| compound | symmetry | system | method | remark | E_surf [J/m^2] |
|---|---|---|---|---|---|
| Mg₄TeSe₃ | No. 31 | (230) surface plane | r²SCAN+rVV10 | - | 0.6 |
| barium iron arsenide | No. 139 | (001) surface plane | DFT-r2SCAN | - | 0.7 |
| Sc₅Au₄In | No. 123 | (101) surface plane, film thickness 13.2 Å | DFT-HSE06 | doubtful: it includes the strain energy of another functional's geometry | 1.4 |
| calcium molybdenum oxide | No. 12 | (110) surface plane, O termination above O and Ca | DFT-r2SCAN | - | 0.3 |
| Ga₁₆RhSn₇O₃₂ | No. 8 | (100) surface plane | DFT-r2SCAN | - | 0.9 |
| BaSbO₂Cl | No. 63 | (110) surface plane, Ba termination above Cl | DFT-r2SCAN | - | 0.6 |
| beta′-Mg₉Si₅ | - | (101̄3) surface plane | DFT-r2SCAN | - | 0.9 |
| Nb2NiAs | P21/m | (010) surface, 5.4 Å film | DFT-PBEsol | - | 2.4 |
| CsNbB₂O₆ | No. 31 | (110) surface plane, half a plane of O termination above B, half a plane of O and O | DFT-r2SCAN | - | 0.8 |
| Y₅CuGa₄ | No. 123 | (101) surface plane, film thickness 3.4 Å | DFT-r2SCAN | - | 1.3 |
| YMgAl | No. 189 | (112̄1) surface plane | DFT-r2SCAN | - | 1.2 |
| BiMnO(PO4) | P21/c | (10-1) surface, ending in O over O, O and BiMn | r²SCAN+U | - | 0.6 |